Cu2C5NH4SCl (Pc) by r2SCAN -> bulk modulus B 27 GPa
YFeCo2 (R-3m) by r2SCAN with spin–orbit coupling -> orbital moment μ_L of Co for spins parallel to the c axis 0.090 Bohr magnetons, orbital moment per Co atom (M ∥ a) 0.084 Bohr magnetons
3C-SiC (001)/Mo3Ge interface by r2SCAN with HSE06 band edges (remark: this method failed its lab check) -> Φ_Bn 0.42 eV, Φ_Bp 1.80 eV
Ba4Cu3Au (Pmm2) by r2SCAN -> E_f -0.2 eV per atom
CaNiAg (Imma) by r2SCAN -> average Bader volume of Ca 13.9 Å³, average Bader volume of Ni 18.5 Å³, average Bader volume of Ag 22.5 Å³
WB (Pnma) by r2SCAN -> net spin moment 0.0 μB per atom
Sr3AgGa2 (Cmmm) by r2SCAN -> unscreened intraband plasma energy 4.53 eV, minimum unscreened plasma energy over polarizations 4.23 eV, lowest plasmon energy ħω_pl 10.43 eV, plasmonic figure of merit −ε′/ε″ at 633 nm 0.85, solar absorptivity of the opaque material 33 %, visible light transmittance of a 10 nm film 44 %
CdSb2 (P41212) by Boltzmann equation in r2SCAN+rVV10 -> relative coherence contribution to the lattice thermal conductivity at 300 K (BTE, r2SCAN) 4.00 %, r2SCAN Boltzmann-transport lattice thermal conductivity anisotropy (highest/lowest direction) at 300 K 1.23, smallest principal value of the lattice thermal conductivity tensor at 300 K from the Boltzmann transport equation with r²SCAN 2.21 W m⁻¹ K⁻¹, average phonon linewidth-to-frequency ratio at 300 K from the Boltzmann transport equation with r2SCAN 2.00 %, average κ_L at 300 K (BTE, r2SCAN) 2.55 W m⁻¹ K⁻¹